Within r²SCAN+rVV10, PdSBr₃ (space group C2/c) is found to have an E_form of -0.21 eV/atom.

Within GAM, Fr₂AgBiCl₆ (space group Fm3̄m) (remark: doubtful: it includes the strain energy of another functional's geometry) is found to have an E_form of -1.38 eV/atom.

Within r2SCAN, the random-alloy phase of MnAl₀.₂₅Mg₀.₇₅Ge (space group P4/nmm) is found to have an E_form of -0.25 eV/atom.

MgGa₂Te₄ (space group I4̄) was studied in r²SCAN+rVV10, where its E_form equals -0.57 eV/atom.

Ce₂Al₇ (space group Imma) was studied in r2SCAN, where its E_form equals -0.35 eV/atom.

Within rev-vdW-DF2, SrIrIn₂ (space group Cmcm) is found to have an E_form of -0.43 eV/atom.

Within PBEsol, CrFe₂AuN (space group P4/mmm) is found to have an E_form of -0.16 eV/atom.

Within r2SCAN, PdPt₃Te₄ (space group C2/m) is found to have an E_form of -0.23 eV/atom.